When S8Sn3V (space group R-3m) is calculated with r²SCAN (remark: another spin order may be lower), the total spin moment per formula unit is 0.96 μB.

We ran DFT-LDA on H12CrN4Cl2I (space group C2/m) (remark: other calculations of this phase find no net moment) and found that its total spin moment per formula unit is 3.0 μB.

We ran r²SCAN on Tm4CuAg3Hg2 (space group Amm2) (remark: 4f moments left out) and found that its total spin moment per formula unit is 0.00 μB.

When Fe2O11Si4 (space group P-1) is calculated with r2SCAN+U+rVV10, the total spin moment per formula unit is 0.00 μB.

When CaV2O4 (space group Fddd) is calculated with r2SCAN+U, the total spin moment per formula unit is 0.00 μB.

When HfTi2VN4 (space group Cm) is calculated with r²SCAN, the total spin moment per formula unit is 0.00 μB.

We ran PBEsol+SOC on MnI3 (space group P63/mcm) (remark: another spin order may be lower) and found that its total spin moment per formula unit is 4.04 μB.

When CaSc5Ni3P3S3 (space group Cmc21) is calculated with r²SCAN, the total spin moment per formula unit is 0.00 μB.